tetragonal SnNi₉Zr₂ in P4/mmm was studied in r²SCAN, where its real part of the dielectric constant at a wavelength of 633 nm equals -6.6 and its imaginary permittivity ε″ at 633 nm equals 35.

Within HSE, the (10-10) surface of TiCu2 in P6/mmm (14.5 Å film) is found to have a near-Fermi-level density of states (DOS, window half-width ≈ 0.2 eV) of 0.595 states/eV per atom.

Within GGA-PBEsol, AgHTe in P21/m (on the lattice of NaHTe) is found to have a nearest-neighbor distance averaged over all atoms of 1.801 angstrom and an average distance from the Ag site to its 10 nearest neighbors of 2.935 angstrom.

Within r²SCAN, tetragonal Co₂CaB₂N in I4/mmm is found to have a theoretical density of 5.17 g cm⁻³.

an AgMg(110)/MgSiN₂(100) stack was studied in r2SCAN+rVV10 (remark: this method failed its lab check), where its work of separation W_sep equals 1.79 J m⁻², its metal–substrate work of adhesion Wa (not exceeding 2σ_metal) equals 1.79 J m⁻² and its Young's contact angle equals 50 °.

Within r2SCAN+rVV10, hexagonal KRbTe₂ in P6̄2m is found to have a CBM effective mass of 0.30 m_0.

Within r²SCAN, Zr3V2NbN6 in P3m1 is found to have a near-Fermi-level density of states (DOS, window half-width ≈ 0.4 eV) of 0.577 states/eV per atom.

orthorhombic MgCa₃Te₄ in Cmmm was studied in r²SCAN, where its B0 equals 42 GPa.

Within PET-MAD-S 1.6 (machine-learned potential), trigonal TlScGeBr₆ in P312 is found to have a lowest Γ-point phonon frequency excluding acoustic modes (imaginary reported as negative) of 20.95 cm^-1.

tetragonal Al₄Si in I4/m was studied in r²SCAN, where its ρ × λ (worst axis) equals 5.55 ×10⁻¹⁶ Ω m².

triclinic RbHSO₃ in P1̄ was studied in MACE-MPA-0+D3(BJ) (machine-learned potential), where its average volume per atom equals 15.4 Å3/atom.

Within r2SCAN+D3(BJ)-ATM, tetragonal NbGeO₄ in I4̄ is found to have a near-Fermi-level density of states (DOS, window half-width ≈ 0.2 eV) of 0.482 states/eV per atom.